DFT results

## LaAl3O6 in P3m1
PBEsol results
conventional cell volume (10 atoms): 116.8 Å³

## CuMoTe2S6 in P1
r2SCAN+rVV10 results
conventional cell volume: 1953 Å³
number of formula units Z: 8

## CoCuAl in P3m1
PET-OMat-S (machine-learned potential) results
conventional cell volume (3 atoms): 37.18 Å³
volume per atom: 12.39 Å³

## Rh7Cd in Fm-3m
WC results
conventional cell volume (32 atoms): 455.3 Å³

## FeBiO4 in Cmmm
HISS results
conventional cell volume (12 atoms): 140.2 Å³

## GdAlB4 in Cmmm
PBE+U results
conventional cell volume (Z = 4): 250.3 Å³

## Fr2NaAlAs2 in Ibam
r2SCAN+rVV10 results
conventional cell volume (24 atoms): 759.8 Å³

## K3Li in Fm-3m
PET-OMAD-S (machine-learned potential) results
conventional cell volume: 898.5 Å³
number of formula units Z: 4

## Pb2HfTiO6 in P4mm
PBEsol results
conventional cell volume: 133.7 Å³
number of formula units Z: 1

## thallium tetrafluoroaluminate in C2/c
r2SCAN results
conventional cell volume (Z = 4): 326.6 Å³
volume per atom: 13.61 Å³

## Zn3SeTe2 in Cmc21
Stillinger-Weber (force field) results
conventional cell volume (Z = 4): 635.4 Å³

## Cu16Zn8TiSn7S32 in Cm
r2SCANh results
conventional cell volume (128 atoms): 2524 Å³

## CuNbO3 in C2/m
r2SCAN results
conventional cell volume: 549.3 Å³
number of formula units Z: 8

## Zn2SiO4 in I-42d
PBEsol results
conventional cell volume: 318.4 Å³
number of atoms in the cell: 28

## Pd4Cu2InSn in Cmmm
PBEsol results
conventional cell volume: 239.7 Å³
number of atoms in the cell: 16

## SrLaMgNbO6 in Pc
r2SCAN results
conventional cell volume (20 atoms): 253.8 Å³